DFT results

With PBEsol, we obtain for CuAl3 (Pm-3m, No. 221) a cell volume V of 59.25 Å³ and a number of formula units Z of 1.

Calculations on In4P3N (P-43m, No. 215) with GFN1-xTB (tight binding) yield a unit cell volume (Z = 1) of 193.8 Å³.